rhombohedral Nb2Zr2C3N (space group R-3m)
functional: PBEsol
cell volume V (hexagonal axes): 280.7 Å³
number of formula units Z: 3

rhombohedral CdS (cadmium sulfide) (space group R3m)
functional: HSE06
volume of the unit cell (hexagonal axes, 18 atoms): 458.9 Å³
volume per atom: 25.50 Å³

tetragonal MgYSc (space group P4/nmm)
functional: PET-MAD-S 1.6 (machine-learned potential)
unit cell volume: 162.8 Å³
number of atoms in the cell: 6

monoclinic Sr2CuFeF9 (space group P2_1)
functional: PBE+U
unit-cell volume (26 atoms): 372.1 Å³